Computed values

Sn4SbAs5 (No. 139) was studied in r2SCAN meta-GGA, where its Sn 5s orbital occupancy per atom equals 1.6, its Sn 5s-band center vs. EF (occupied states) equals -6.81 eV, its Sn 5p orbital occupancy per atom equals 2.1, its Sb 5s orbital occupancy per atom equals 1.8, its Sb 5s-band center vs. EF (occupied states) equals -9.06 eV and its Sb 5p orbital occupancy per atom equals 2.8.
Within r2SCAN meta-GGA, the Sc-Pd compound ScPd2 (No. 62) is found to have a Sc 3d orbital occupancy per atom of 1.7, a Sc 3d-band center vs. EF (occupied states) of -2.75 eV, a Pd 4d orbital occupancy per atom of 9.3 and a Pd 4d-band center vs. EF (occupied states) of -3.29 eV.
Li2OsO4 (P-1) was studied in r2SCAN meta-GGA, where its Os 5d orbital occupancy per atom equals 5.1, its centroid of the occupied Os 5d PDOS (E_VBM = 0) equals -5.43 eV, its O 2p orbital occupancy per atom equals 4.9 and its centroid of the occupied O 2p PDOS (E_VBM = 0) equals -4.17 eV.
CeNi5B2 (Immm) was studied in r2SCAN meta-GGA, where its B 2p orbital occupancy per atom equals 2.7 and its B 2p-band center vs. EF (occupied states) equals -4.10 eV.
YFe2GaC (yttrium iron gallium carbide) (No. 63) was studied in r2SCAN meta-GGA, where its Y 4d orbital occupancy per atom equals 2.1, its Fe 3d orbital occupancy per atom equals 6.7, its Fe 3d-band center vs. EF (occupied states) equals -2.51 eV, its Ga 4s orbital occupancy per atom equals 1.3, its Ga 4s-band center vs. EF (occupied states) equals -7.09 eV and its Ga 4p orbital occupancy per atom equals 2.5.
the La-Zn-Ga compound LaZn9Ga3 (No. 12) was studied in r2SCAN meta-GGA, where its Ga 4s orbital occupancy per atom equals 1.4, its Ga 4s-band center vs. EF (occupied states) equals -6.87 eV, its Ga 4p orbital occupancy per atom equals 3.1 and its Ga 4p-band center vs. EF (occupied states) equals -3.95 eV.
the Fe-Co-Ga compound Fe3Co3Ga2 (No. 47) was studied in r2SCAN meta-GGA, where its Ga 4p orbital occupancy per atom equals 2.7 and its Ga 4p-band center vs. EF (occupied states) equals -4.18 eV.
Within r2SCAN meta-GGA, the Ba-Zn-In-Al compound Ba2Zn4InAl3 (No. 115) is found to have a Ba 5p orbital occupancy per atom of 6.0, a Ba 5p-band center vs. EF (occupied states) of -13.29 eV, a Zn 3d orbital occupancy per atom of 10, a Zn 3d-band center vs. EF (occupied states) of -7.29 eV, an In 5s orbital occupancy per atom of 1.4 and an In 5s-band center vs. EF (occupied states) of -5.41 eV.
BaSrCdAs2 (barium strontium cadmium arsenide) (No. 36) was studied in r²SCAN+rVV10, where its Ba 5p orbital occupancy per atom equals 6.0, its centroid of the occupied Ba 5p PDOS (E_VBM = 0) equals -13.33 eV, its Cd 4d orbital occupancy per atom equals 10, its centroid of the occupied Cd 4d PDOS (E_VBM = 0) equals -8.58 eV, its As 4s orbital occupancy per atom equals 1.8 and its centroid of the occupied As 4s PDOS (E_VBM = 0) equals -9.78 eV.
the Cu-Au-Zn compound Cu2Au2Zn3 (No. 166) was studied in r2SCAN meta-GGA, where its Cu 3d orbital occupancy per atom equals 9.8, its Cu 3d-band center vs. EF (occupied states) equals -2.84 eV, its Au 5d orbital occupancy per atom equals 9.8, its Au 5d-band center vs. EF (occupied states) equals -5.25 eV, its Zn 3d orbital occupancy per atom equals 10 and its Zn 3d-band center vs. EF (occupied states) equals -7.93 eV.
Within r²SCAN+rVV10, C13H9N3O6S2 (P-1) is found to have a C 2p orbital occupancy per atom of 2.7, a centroid of the occupied C 2p PDOS (E_VBM = 0) of -5.01 eV, a H 1s orbital occupancy per atom of 0.6, a centroid of the occupied H 1s PDOS (E_VBM = 0) of -5.85 eV, an O 2p orbital occupancy per atom of 4.3 and a centroid of the occupied O 2p PDOS (E_VBM = 0) of -4.09 eV.
CaZnGe (P63/mmc) was studied in r2SCAN meta-GGA, where its Zn 3d orbital occupancy per atom equals 10, its Zn 3d-band center vs. EF (occupied states) equals -8.01 eV, its Ge 4s orbital occupancy per atom equals 1.7, its Ge 4s-band center vs. EF (occupied states) equals -8.95 eV, its Ge 4p orbital occupancy per atom equals 4.3 and its Ge 4p-band center vs. EF (occupied states) equals -2.59 eV.
Within r2SCAN meta-GGA, Ti5Ni4P4 (titanium nickel phosphide) (No. 87) is found to have a Ti 3d orbital occupancy per atom of 3.1, a Ti 3d-band center vs. EF (occupied states) of -2.09 eV, a Ni 3d orbital occupancy per atom of 8.9, a Ni 3d-band center vs. EF (occupied states) of -2.39 eV, a P 3p orbital occupancy per atom of 3.9 and a P 3p-band center vs. EF (occupied states) of -4.96 eV.
Within r2SCAN meta-GGA, the Zr-Mn-Bi compound Zr6MnBi2 (No. 189) is found to have a Zr 4d orbital occupancy per atom of 3.1, a Zr 4d-band center vs. EF (occupied states) of -1.59 eV, a Mn 3d orbital occupancy per atom of 5.7, a Mn 3d-band center vs. EF (occupied states) of -2.58 eV, a Bi 6s orbital occupancy per atom of 1.6 and a Bi 6s-band center vs. EF (occupied states) of -11.75 eV.
the Hf-Zr-Au compound HfZr2Au6 (No. 12) was studied in r2SCAN meta-GGA, where its Hf 5d orbital occupancy per atom equals 3.1, its Hf 5d-band center vs. EF (occupied states) equals -3.35 eV, its Zr 4d orbital occupancy per atom equals 3.1, its Zr 4d-band center vs. EF (occupied states) equals -2.85 eV, its Au 5d orbital occupancy per atom equals 9.5 and its Au 5d-band center vs. EF (occupied states) equals -5.34 eV.
La2NbRh4As3 (lanthanum niobium rhodium arsenide) (No. 115) was studied in r2SCAN meta-GGA, where its Rh 4d orbital occupancy per atom equals 8.2, its Rh 4d-band center vs. EF (occupied states) equals -3.10 eV, its As 4s orbital occupancy per atom equals 1.5, its As 4s-band center vs. EF (occupied states) equals -12.04 eV, its As 4p orbital occupancy per atom equals 3.5 and its As 4p-band center vs. EF (occupied states) equals -4.34 eV.
Na5InS4 (P21/m) was studied in r2SCAN meta-GGA, where its In 5s orbital occupancy per atom equals 0.9, its centroid of the occupied In 5s PDOS (E_VBM = 0) equals -5.64 eV, its In 5p orbital occupancy per atom equals 1.6, its S 3p orbital occupancy per atom equals 5.1 and its centroid of the occupied S 3p PDOS (E_VBM = 0) equals -1.13 eV.
C5H12CuN2O4 (No. 2) was studied in r²SCAN+rVV10, where its C 2p orbital occupancy per atom equals 3.0, its centroid of the occupied C 2p PDOS (E_VBM = 0) equals -5.46 eV, its O 2p orbital occupancy per atom equals 4.6 and its centroid of the occupied O 2p PDOS (E_VBM = 0) equals -4.19 eV.
Within r²SCAN+rVV10, Tl2PaU2Se6 (thallium protactinium uranium selenide) (No. 12) is found to have a Tl 6s orbital occupancy per atom of 1.9, a centroid of the occupied Tl 6s PDOS (E_VBM = 0) of -5.46 eV, a Tl 6p orbital occupancy per atom of 0.9, a Pa 6d orbital occupancy per atom of 2.4, a Pa 5f orbital occupancy per atom of 1.8 and a centroid of the occupied Pa 5f PDOS (E_VBM = 0) of -0.92 eV.
Within r²SCAN+rVV10, YAgTeSe (No. 4) is found to have an Ag 4d orbital occupancy per atom of 9.9, a centroid of the occupied Ag 4d PDOS (E_VBM = 0) of -4.21 eV, an Y 4d orbital occupancy per atom of 1.8, a Te 5s orbital occupancy per atom of 1.7, a centroid of the occupied Te 5s PDOS (E_VBM = 0) of -11.18 eV and a Te 5p orbital occupancy per atom of 4.7.
La4Ti3O8S4 (No. 5) was studied in r2SCAN meta-GGA, where its La 5d orbital occupancy per atom equals 1.4, its centroid of the occupied La 5d PDOS (E_VBM = 0) equals -3.11 eV, its La 4f orbital occupancy per atom equals 0.2, its centroid of the occupied La 4f PDOS (E_VBM = 0) equals -1.98 eV, its Ti 3d orbital occupancy per atom equals 2.1 and its centroid of the occupied Ti 3d PDOS (E_VBM = 0) equals -3.87 eV.
Within r2SCAN meta-GGA, Na2BiAcF8 (Pmmm) is found to have a Bi 6s orbital occupancy per atom of 1.9, a centroid of the occupied Bi 6s PDOS (E_VBM = 0) of -7.09 eV, a Bi 6p orbital occupancy per atom of 0.9, a centroid of the occupied Bi 6p PDOS (E_VBM = 0) of -3.84 eV, an Ac 6d orbital occupancy per atom of 0.8 and a centroid of the occupied Ac 6d PDOS (E_VBM = 0) of -3.13 eV.
Within r²SCAN+rVV10, UBr3Cl (C2/m) is found to have a U 6d orbital occupancy per atom of 2.2, a U 5f orbital occupancy per atom of 2.8, a centroid of the occupied U 5f PDOS (E_VBM = 0) of -0.73 eV, a Br 4p orbital occupancy per atom of 5.2, a centroid of the occupied Br 4p PDOS (E_VBM = 0) of -2.39 eV and a Cl 3p orbital occupancy per atom of 5.3.
Within r2SCAN meta-GGA, YMnSi2 (yttrium manganese silicide) (No. 11) is found to have an Y 4d orbital occupancy per atom of 2.3, an Y 4d-band center vs. EF (occupied states) of -2.67 eV, a Mn 3d orbital occupancy per atom of 5.9, a Mn 3d-band center vs. EF (occupied states) of -2.39 eV, a Si 3p orbital occupancy per atom of 3.0 and a Si 3p-band center vs. EF (occupied states) of -3.77 eV.